Calculated properties

1. ScZrIr₆ [P4/mmm]: r²SCAN C_abs/V of a small sphere in water (400–700 nm) 12 μm²/μm³, C_abs/V of a small sphere in water (700–1350 nm) 3.9 μm²/μm³
2. HfNiSi₂ [Immm]: r²SCAN C_abs/V of a small sphere in water (400–700 nm) 13 μm²/μm³, C_abs/V of a small sphere in water (700–1350 nm) 5.4 μm²/μm³
3. ZrTa₂Ga₄ [I4/mmm]: r²SCAN C_abs/V of a small sphere in water (400–700 nm) 12 μm²/μm³, C_abs/V of a small sphere in water (700–1350 nm) 4.4 μm²/μm³
4. ScAuZn₃ [Imm2]: r²SCAN C_abs/V of a small sphere in water (400–700 nm) 14 μm²/μm³, C_abs/V of a small sphere in water (700–1350 nm) 5.5 μm²/μm³
5. La2RhSi3 [Fmmm]: r²SCAN C_abs/V of a small sphere in water (400–700 nm) 13 μm²/μm³, C_abs/V of a small sphere in water (700–1350 nm) 5.6 μm²/μm³
6. PdPtSi2 [P21/m]: r²SCAN C_abs/V of a small sphere in water (400–700 nm) 13 μm²/μm³, C_abs/V of a small sphere in water (700–1350 nm) 8.3 μm²/μm³
7. EuAg₄In₈ [I4/mmm]: r²SCAN C_abs/V of a small sphere in water (400–700 nm) 9.3 μm²/μm³, C_abs/V of a small sphere in water (700–1350 nm) 2.2 μm²/μm³
8. BaAgIn₂Ge [Imm2]: r²SCAN C_abs/V of a small sphere in water (400–700 nm) 14 μm²/μm³, C_abs/V of a small sphere in water (700–1350 nm) 6.2 μm²/μm³
9. Y2Pt4Ga3Si [P-4m2]: r²SCAN C_abs/V of a small sphere in water (400–700 nm) 22 μm²/μm³, C_abs/V of a small sphere in water (700–1350 nm) 5.2 μm²/μm³
10. NbPdCu [P6̄m2]: r²SCAN C_abs/V of a small sphere in water (400–700 nm) 11 μm²/μm³, C_abs/V of a small sphere in water (700–1350 nm) 4.8 μm²/μm³
11. PaFe₂B₆ [Immm]: r²SCAN C_abs/V of a small sphere in water (400–700 nm) 15 μm²/μm³, C_abs/V of a small sphere in water (700–1350 nm) 4.2 μm²/μm³
12. YbCu₄Cd [F4̄3m]: r²SCAN C_abs/V of a small sphere in water (400–700 nm) 22 μm²/μm³, C_abs/V of a small sphere in water (700–1350 nm) 6.3 μm²/μm³